Calculated properties

K3ZnF6 (space group P-1) was studied in HSE03, where its cell volume V (Z = 1) equals 167.9 Å³ and its volume per atom equals 16.79 Å³.
Zr3C2 (space group P4/mbm) was studied in r2SCAN+SOC, where its unit cell volume equals 136.3 Å³, its number of formula units Z equals 2 and its volume per atom equals 13.63 Å³.
MgScZrIr (space group F-43m) was studied in SevenNet-l3i5+D3(BJ) (machine-learned potential), where its cell volume equals 292.8 Å³ and its number of formula units Z equals 4.
cubic perovskite SnTiO3 was studied in GGA-PBE, where its unit-cell volume equals 61.54 Å³, its number of formula units Z equals 1 and its volume per atom equals 12.31 Å³.
Within GGA-PBEsol, SrSnO3 (space group C2/m) is found to have a unit cell volume (20 atoms) of 297.3 Å³ and a volume per atom of 14.87 Å³.
ordered ZrS1.5Se0.5 (space group P-3m1) was studied in rVV10, where its cell volume equals 286.6 Å³ and its number of atoms in the cell equals 12.
Within r²SCAN, ScHfCo6B4 (space group Pmmm) is found to have a volume of the unit cell (12 atoms) of 120.5 Å³ and a volume per atom of 10.04 Å³.
TaNbN2 (space group Imm2) was studied in SevenNet-0 (machine-learned potential), where its unit-cell volume equals 88.27 Å³ and its number of formula units Z equals 2.
Within LDA, RbNa2YCl6 (space group R3) is found to have a unit cell volume (hexagonal axes, 30 atoms) of 789.0 Å³.
TiNi15Zn4 (space group P4/mmm) was studied in r²SCAN, where its unit cell volume (20 atoms) equals 221.8 Å³.
Within GGA-PBEsol, Cd6SSe2Te3 (space group Pmm2) is found to have a unit cell volume (Z = 1) of 364.9 Å³.
Within HSE, SrLaMgTaO6 (space group P2_1) is found to have a unit cell volume (20 atoms) of 253.8 Å³.
Within r2SCAN+rVV10, chlorine (Cl) (space group I4/mmm) is found to have a cell volume V of 44.29 Å³, a number of atoms in the cell of 2 and a volume per atom of 22.14 Å³.
Within r²SCAN, MgZrRhZn (space group F-43m) is found to have a unit cell volume of 269.2 Å³, a number of atoms in the cell of 16 and a volume per atom of 16.82 Å³.
Within r2SCAN+U+rVV10, NiIrCl5 (space group C2/m) is found to have a volume of the unit cell of 603.1 Å³ and a number of atoms in the cell of 28.
Within r²SCAN, TiRuSi (space group Pnma) is found to have a unit-cell volume of 173.1 Å³, a number of formula units Z of 4 and a volume per atom of 14.42 Å³.
delafossite silver chromite was studied in PET-OMat-S (machine-learned potential) (remark: not the ground state), where its unit-cell volume (hexagonal axes, 12 atoms) equals 151.2 Å³ and its volume per atom equals 12.60 Å³.
sodium perchlorate (NaClO4) (space group P-43m) was studied in PBE0, where its cell volume equals 84.18 Å³ and its number of formula units Z equals 1.
NbCu2 (space group I4/mmm) was studied in rMS-RPBEl, where its volume of the conventional unit cell equals 82.10 Å³ and its number of atoms in the cell equals 6.
Pd2LiCd5 (space group Cmmm) was studied in GGA-PBEsol, where its unit cell volume equals 277.7 Å³, its number of formula units Z equals 2 and its volume per atom equals 17.36 Å³.
Within r²SCAN, CuTiVS4 (space group Pmma) is found to have a volume of the unit cell of 490.3 Å³ and a number of formula units Z of 4.
zinc selenide (ZnSe) was studied in HSE, where its cell volume (Z = 4) equals 185.4 Å³ and its volume per atom equals 23.18 Å³.
Ga2Al3As2Sb3 (space group Cm) was studied in GGA-PBE, where its conventional cell volume equals 548.8 Å³ and its number of formula units Z equals 2.
Within r²SCAN, CaAu4ZnIn (space group I-4m2) is found to have a unit cell volume (Z = 2) of 271.9 Å³ and a volume per atom of 19.42 Å³.
Within SevenNet-l3i5 (machine-learned potential), Ni9AuSb2 (space group P4/mmm) is found to have a cell volume (Z = 1) of 153.5 Å³.
Within r²SCAN, KCu2Si (space group R-3m) is found to have a conventional cell volume (hexagonal axes, Z = 3) of 259.3 Å³ and a volume per atom of 21.61 Å³.
Within r2SCAN+D4, AsI3 (space group P-3) is found to have a unit cell volume of 322.2 Å³ and a number of atoms in the cell of 8.
Co4Ir3 (space group Immm) was studied in r²SCAN, where its volume of the unit cell (Z = 2) equals 175.4 Å³ and its volume per atom equals 12.53 Å³.
Within MACE-MPA-0 (machine-learned potential), BaSr2CaSb2O (space group I4mm) is found to have a volume of the unit cell of 439.3 Å³, a number of formula units Z of 2 and a volume per atom of 31.38 Å³.
Within r²SCAN, Lu3BiO6 (space group R-3) is found to have a unit cell volume (hexagonal axes) of 892.6 Å³ and a number of atoms in the cell of 60.
HfCoB4 (space group Cmmm) was studied in r²SCAN, where its conventional cell volume (24 atoms) equals 205.7 Å³ and its volume per atom equals 8.570 Å³.
Within r²SCAN, Nb3VCo2Ni2Sn4 (space group Cmm2) is found to have a unit cell volume (Z = 2) of 418.8 Å³.